Simulation summary

Q: What does r2SCAN give for Mg3Mo4N8 in P6_3/mmc?
A: The conventional cell volume (Z = 2) is 307.5 Å³ and the volume per atom is 10.25 Å³.

Q: What does r²SCAN+D3(BJ) give for Zn4Se3Te in Amm2?
A: The volume of the unit cell is 376.7 Å³ and the number of formula units Z is 2.

Task: estimate the r2SCAN result for Zr2FePtSb2 in I-42d.
Answer: unit-cell volume (24 atoms) 484.7 Å³

Q: What does LDA give for CdZn3O4 in Amm2?
A: The cell volume V (16 atoms) is 207.5 Å³ and the volume per atom is 12.97 Å³.

Task: estimate the BEEF-vdW result for WMo7 in Fm-3m.
Answer: unit cell volume 518.1 Å³ and number of formula units Z 4

Q: What does r2SCAN give for YPt7Sn2Ge2 in I4/mmm?
A: The unit cell volume is 476.2 Å³, the number of atoms in the cell is 24 and the volume per atom is 19.84 Å³.

Q: What does r²SCAN+rVV10 give for cubic BaTiO3 in Pm-3m?
A: The volume of the unit cell is 63.15 Å³, the number of atoms in the cell is 5 and the volume per atom is 12.63 Å³.

Task: estimate the PBEsol result for wurtzite AlAs in P63mc.
Answer: conventional cell volume (Z = 2) 91.67 Å³

Task: estimate the r2SCAN result for CuScAlO4 in P2/c.
Answer: unit-cell volume 300.2 Å³, number of atoms in the cell 28 and volume per atom 10.72 Å³

Task: estimate the PET-OMat-S (machine-learned potential) result for Pt3Co2Ni in Cmmm.
Answer: unit cell volume (Z = 2) 160.9 Å³ and volume per atom 13.41 Å³

Task: estimate the PBE result for IrCuAl4 in P4/mmm.
Answer: unit-cell volume (Z = 1) 102.3 Å³

Q: What does PBEsol give for Ta3Mo2 in I4/mmm?
A: The cell volume is 165.6 Å³, the number of atoms in the cell is 10 and the volume per atom is 16.56 Å³.

Q: What does r2SCAN give for Ti3MnFe2 in P4/mmm?
A: The unit-cell volume is 77.46 Å³ and the number of atoms in the cell is 6.

Q: What does MACE-MPA-0 (machine-learned potential) give for Ca2LaBiO6 in R-3?
A: The unit cell volume (hexagonal axes, Z = 3) is 474.4 Å³.

Q: What does HSE06 give for NaGaS2 in I-42d?
A: The cell volume V (Z = 4) is 370.7 Å³.

Q: What does SevenNet-l3i5 (machine-learned potential) give for Pb2ZrTiO6 in I4mm?
A: The volume of the conventional unit cell is 283.9 Å³ and the number of atoms in the cell is 20.

Q: What does r2SCAN give for YZn5 in P6/mmm?
A: The unit cell volume is 102.8 Å³ and the number of formula units Z is 1.

Q: What does HISS give for Zr2CdN in Cmcm?
A: The volume of the conventional unit cell is 269.7 Å³ and the number of atoms in the cell is 16.

Q: What does PBE+D3(BJ) give for arsenic triselenide (As2Se3) in C2/m?
A: The unit cell volume (20 atoms) is 457.6 Å³.

Task: estimate the r2SCAN result for Ba3CuPdO5 in Cmmm.
Answer: volume of the conventional unit cell (Z = 4) 712.4 Å³

Task: estimate the PET-OMAD-S (machine-learned potential) result for Ag2ZnSiS2Se2 in Fmm2.
Answer: unit cell volume 697.5 Å³ and number of formula units Z 4

Q: What does PBEsol give for NbRuB2 in Pmc21?
A: The unit cell volume is 83.04 Å³, the number of formula units Z is 2 and the volume per atom is 10.38 Å³.

Task: estimate the r2SCAN result for LaMn2Ni3 in P6/mmm.
Answer: cell volume V 93.90 Å³, number of formula units Z 1 and volume per atom 15.65 Å³

Task: estimate the LDA result for InB2N3 in P3m1.
Answer: cell volume 50.78 Å³ and number of formula units Z 1